{"compound": "rhombohedral Li2 O6 Sb1 Ta1", "space_group": "R3, rhombohedral", "method": "hybrid DFT (HSE06)", "calculated energy band gap [eV]": 4.9}
{"compound": "rhombohedral B1 Ga2 In1 P4", "space_group": "R3m, rhombohedral", "system": "-0.5% (0001) biaxial strain", "method": "DFT (PBEsol)", "remark": "doubtful: the gap is so narrow that the bands may be crossed or inverted", "calculated energy band gap [eV]": 0.1}
{"compound": "Ca2AgCd", "space_group": "Fm-3m", "method": "HSE12s", "calculated energy band gap [eV]": 0.0}
{"compound": "monoclinic Ca2 O6 Pt1 Zn1", "space_group": "P21/c, monoclinic", "method": "hybrid DFT (HSE06)", "calculated energy band gap [eV]": 0.2}
{"compound": "half-Heusler LuPdBi", "space_group": "F-43m", "method": "hybrid DFT (HSE06)", "calculated energy band gap [eV]": 0.0}
{"compound": "cubic Cu2 O1 Ti3", "space_group": "P4132, cubic", "system": "(001) facet, 10.0 Å thin film", "method": "hybrid DFT (HSE06)", "calculated energy band gap [eV]": 0.0}
{"compound": "cubic Cr1 Ir1 Ti2", "space_group": "Fm-3m, cubic", "system": "(110) facet, 4.3 Å thin film", "method": "DFT (PBEsol)", "calculated energy band gap [eV]": 0.0}
{"compound": "orthorhombic Al1 Ru7", "space_group": "Fmm2, orthorhombic", "method": "TM", "calculated energy band gap [eV]": 0.0}
{"compound": "tetragonal Ba1 Ga2 Ge1 Zn1", "space_group": "I-4m2, tetragonal", "method": "DFT-LDA", "calculated energy band gap [eV]": 0.0}
{"compound": "monoclinic La1 O6 Se2", "space_group": "P21/c, monoclinic", "method": "hybrid DFT (HSE06)", "calculated energy band gap [eV]": 1.5}
{"compound": "CBr3F", "space_group": "Pnma", "method": "rVV10", "calculated energy band gap [eV]": 2.9}
{"compound": "cubic MnZrF6", "method": "hybrid DFT (HSE06)", "calculated energy band gap [eV]": 5.9}